Simulation summary

Crystal	Space group	Method	Result
rhombohedral Hg5SSe4	R3m	DFT (PBEsol)	unit cell volume (hexagonal axes) 849.0 Å³; number of atoms in the cell 30; volume per atom 28.30 Å³
orthorhombic Hg3ZnSeTe3	Pmm2	DFT (PBEsol)	conventional cell volume 251.4 Å³; number of atoms in the cell 8
rhombohedral Pt2SSeTe2	R3m	BEEF-vdW	cell volume (hexagonal axes) 436.5 Å³; number of formula units Z 3
orthorhombic AlB7P8	Fmm2	r2SCAN+D3(BJ)	conventional cell volume (Z = 4) 1090 Å³
chalcopyrite AgGaTe2	-	r2SCAN+rVV10	unit cell volume 482.2 Å³; number of formula units Z 4; volume per atom 30.14 Å³
orthorhombic Al5N2AsSb2	Imm2	DFT (PBEsol)	unit-cell volume 342.3 Å³; number of formula units Z 2; volume per atom 17.11 Å³
Na3CaYSe4	P-43m	DFT (r2SCAN)	cell volume 276.2 Å³; number of atoms in the cell 9
tetragonal barium magnesium silver silicide (BaMgAg2Si)	I-4m2	HISS	unit cell volume (10 atoms) 240.7 Å³; volume per atom 24.07 Å³